Calculated properties

Compound	Space group	Case	Functional	Remark	Result
MgPt2Zn2Ga2	R-3m	-	DFT-r2SCAN	-	bulk modulus 126 GPa
Hf3Al	Pm-3m	-	DFT-r2SCAN	metallic, and in good metals electrons carry most of the heat	bulk over shear modulus 1.60; longitudinal sound speed 4.23 km/s; transverse sound speed 2.47 km/s; mean sound speed 2.74 km/s; Debye temperature 300 K; minimum lattice thermal conductivity 0.69 W/(m K)
Ag2Ni	P-3m1	-	SOGGA11	-	density of states within about 0.2 eV of the Fermi level 0.821 states/eV per atom; mean Fermi velocity 3.822 10⁵ m/s; shear modulus (Hill average) 35.08 GPa; Young's modulus (Hill average) 94.34 GPa; elastic constant C11 167.1 GPa; elastic constant C12 79.55 GPa
WMnBaO6	P312	neutral missing oxygen atom (VO), cell size N_atoms = 27	DFT-HSE06	-	calculated widest gap near the Fermi level 3.393 eV; calculated gap between filled and empty levels 3.393 eV; net spin moment of the cell 11 μB; largest spin moment on one atom 3.420 μB
CaVOSe2	C2/m	-	DFT-r2SCAN	-	plasma frequency 1.39 eV; rms Fermi velocity 3.24 ×10⁵ m/s; lowest plasma frequency 0.50 eV; highest plasma frequency 1.94 eV
Ta2Ni(110)/Ca3BN3(110) junction	-	-	r2SCAN+rVV10	-	shortest distance across 2.19 Å; interface dipole 2.46 eV
Pd2NiSc3	P4/mmm	-	DFT-r2SCAN	-	states at the Fermi level per eV per atom of its element (Sc 3d) 0.60; states at the Fermi level per eV per atom of its element (Ni 3d) 0.44; states at the Fermi level per eV per atom of its element (Pd 4d) 0.17
Ag2GeSeS2	Cmc21	-	DFT-r2SCAN	-	electron density of states mass 0.16 m_e; effective density of conduction states at 300 K 1.5e+18 per cm³; distance to the next conduction band 1.07 eV; hole mass 0.95 m_e; hole density of states mass 1.6 m_e; effective density of valence states at 300 K 5.3e+19 per cm³
CsK3Cd2H8	P-3m1	-	DFT-r2SCAN	-	distance to the next valence band 0.13 eV
Co2RuIr2	P-3m1	-	DFT-r2SCAN	metallic, and in good metals electrons carry most of the heat	bulk over shear modulus 1.74; longitudinal sound speed 5.77 km/s; transverse sound speed 3.29 km/s; mean sound speed 3.66 km/s; Debye temperature 464 K; minimum lattice thermal conductivity 1.2 W/(m K)
TaScPtO6	P4_2nm	at 600 kelvin	DFT-r2SCAN	-	lattice thermal conductivity 6.9 W/(m K); isotopically pure lattice thermal conductivity 6.9 W/(m K); lattice thermal conductivity in 100 nm grains 4.6 W/(m K); lattice thermal diffusivity 2.1 mm²/s; isochoric heat capacity 3.28 MJ/(m³ K); heat capacity weighted anharmonic linewidth percent of frequency 2.7
Pt3Rh2Ru	P2_1/m	-	DFT-HSE06	-	calculated band gap 0.0 eV
VRuSrO6	P3	at 600 kelvin	DFT-r2SCAN	-	lattice thermal conductivity 2.4 W/(m K); isotopically pure lattice thermal conductivity 2.4 W/(m K); lattice thermal conductivity in 100 nm grains 2.1 W/(m K); lattice thermal diffusivity 0.85 mm²/s; isochoric heat capacity 2.86 MJ/(m³ K); heat capacity weighted anharmonic linewidth percent of frequency 6.2
MgAg(100)/Au(100) junction	-	-	r2SCAN+rVV10	-	work of separation 2.60 J/m²; shortest distance across 2.61 Å; contact potential -1.73 eV
InAuNi2	Fm-3m	-	LAK	-	density of states within about 0.4 eV of the Fermi level 0.590 states/eV per atom
PtPd2Ge2	Cmc2_1	-	PET-MAD-S 1.6 (machine-learned potential)	-	energy of formation -0.4 eV per atom
WCrO4	Pc	-	r2SCAN+U	-	other spins edge below the valence band top 2.55 eV; other spins edge above the conduction band bottom 0.71 eV
RuEu2H6	Fm-3m	-	DFT-r2SCAN	-	magnetisation 1.57 T
BiMg2H	Pnma	-	DFT-r2SCAN	-	energy above hull 30 meV/atom; cohesive energy 2.28 eV/atom; density 5.34 g/cm³; formation energy with spin-orbit coupling -0.252 eV/atom
C7H13ClN2O	P-1	-	r2SCAN+rVV10	-	elastic constant (C44) 3.4 GPa; elastic constant (C55) 8.3 GPa; elastic constant (C66) 3.0 GPa; elastic constant (C14) -0.7 GPa; elastic constant (C15) 2.6 GPa; elastic constant (C16) 0.7 GPa
VMo3Se4Te4	P3m1	sulfur atom occupying a tellurium lattice site (S_{Te}) (site 4 of 4), 8.33% S-doped	HISS	-	calculated widest gap near the Fermi level 0.412 eV; calculated gap between filled and empty levels 0.412 eV; net spin moment of the cell 3 μB; largest spin moment on one atom 1.461 μB
C4H7InO5	Cmcm	holes	r2SCAN+SOC	-	Seebeck coefficient at 300 K (doping 1e+18 per cm³) 662 μV/K; Seebeck coefficient at 300 K (doping 1e+19 per cm³) 464 μV/K; Seebeck coefficient at 300 K (doping 1e+20 per cm³) 269 μV/K; Seebeck coefficient at 300 K (doping 1e+21 per cm³) 100 μV/K
AgCaP	Pnma	at 600 kelvin	DFT-r2SCAN	-	frequency below which heat is carried (50%) 42 cm-1; frequency below which heat is carried (90%) 202 cm-1
Ti3S	P6_322	-	DFT-PBEsol	-	lowest optical phonon at the zone centre (negative if imaginary) 44.95 cm⁻¹